At the r2SCAN+rVV10 with HSE06 band edges level, an aluminum-on-indium antisite defect (Al_In) in In2AlAs3 (I-4m2) (under the most favorable growth conditions for the defect) shows a defect formation energy with E_F halfway between the VBM and CBM of 0.06 eV.

According to r2SCAN with HSE06 band edges, a palladium vacancy (V_Pd) in CaPdP2O7 (Imma) (under the most favorable growth conditions for the defect) (remark: further charges may be stable) has a defect formation energy with E_F halfway between the VBM and CBM of 0.96 eV.